Formula, Space group, Functional, Remark, Result
YCoGa4, "Cmcm, No. 63", PBE, -, net magnetic moment 0.00 μB per formula unit
AgFe(SeO3)2, "Pna21, No. 33", r2SCAN+U, -, total magnetic moment per formula unit 0.00 μ_B
Ba2SrTeO6, R-3, r2SCAN, -, net magnetic moment 0.00 μB per formula unit
MgAl2B28, P1, r2SCAN, -, net magnetisation 0.00 μB per formula unit
TiCr3N4, "Pm-3m, No. 221", r2SCAN, not the ground state, total magnetic moment 8.36 μB/formula unit
Fe3Pt12Ga, "P4/mmm, No. 123", r2SCAN, -, total magnetic moment 0.00 μB per formula unit
EuZn2Sn2, "P4/nmm, No. 129", r2SCAN, other calculations of this phase find no net moment, net magnetic moment 6.93 μB per formula unit
FeIr2Pd, R-3m, r2SCAN, -, net magnetic moment 3.1 μB per formula unit
ZrMnSi, "Pnma, No. 62", r2SCAN, -, net magnetisation 0.00 μB per formula unit
Ra3SnSe3S, "R3m, No. 160", r2SCAN+rVV10, -, net magnetic moment 0.00 μB/formula unit
CoHfTe2, Cmce, r2SCAN+rVV10, -, net moment 0.00 μB/formula unit
RbTlCl4, "I41/a, No. 88", r2SCAN+rVV10, -, net moment 0.00 μB/formula unit
VPtSe4, P2/m, PBE+D3(BJ), another spin order may be lower, total spin moment per formula unit 1.24 μB
Sc6Ni2Si, "P-62m, No. 189", r2SCAN, the magnetic order is undecided, total magnetic moment 1.35 μB per formula unit
Sr4Nb2O9, "P-3c1, No. 165", r2SCAN, -, total magnetic moment per formula unit 0.00 μB
Co3Ru, "P63/mmc, No. 194", r2SCAN, -, magnetic moment 5.60 μB per formula unit
inverse Heusler Fe2CoSi, "F-43m, No. 216", HSE06, "doubtful: the run may have ended in a false, metastable or unconverged electronic or spin state", total spin moment 6.41 μB/formula unit
KCr4V3O12, R-3, r2SCAN, another spin order may be lower, total spin moment 16.0 μB/formula unit
AgTaTe3, Cmcm, r2SCAN, -, net moment per formula unit 0.00 μB
RbSiH3, "P21/m, No. 11", r2SCAN+rVV10, -, magnetic moment 0.00 μB per formula unit
Fe2PtPd, "P4/mmm, No. 123", WC, -, magnetic moment 6.66 μB per formula unit
Zr2AlGe, "P21/m, No. 11", r2SCAN, -, net moment per formula unit 0.00 μB
Nb2V6BeB4, I4/mcm, r2SCAN, -, total spin moment 0.00 μB/formula unit
Mn2CuGa, P4/mmm, MS-B86bl, other calculations of this phase find no net moment, net moment 6.05 μB/formula unit
NiRh3B3, "Pnma, No. 62", r2SCAN, -, total magnetic moment per formula unit 0.00 μB
Bi13O20, I23, r2SCAN, the magnetic order is undecided, net magnetic moment 1.00 μB/formula unit
CaCrF6, "R-3, No. 148", r2SCAN, -, net magnetic moment 2.0 μB per formula unit
Cs3AgC4, "I-4m2, No. 119", PBEsol, -, net moment per formula unit 0.00 μB
Sr2YCu2O6, "I4/mmm, No. 139", r2SCAN, -, magnetic moment per formula unit 0.00 μB
In2MoS2, P-6m2, r2SCAN+rVV10, -, magnetic moment 0.00 μB per formula unit
AgBiP2S6, "P-1, No. 2", HSE06+D3, -, magnetic moment 0.00 μB/formula unit
TlGeCl3, "R3c, No. 161", r2SCAN, -, net magnetic moment 0.00 μB per formula unit